{"compound": "amorphous Si35Sr7.2O19.1N38.7", "method": "r2SCAN+rVV10", "remark": "a learned potential made the glass", "harmonic specific heat at 500 K [J/g·K]": 0.804, "harmonic specific heat at 600 K [J/g·K]": 0.857}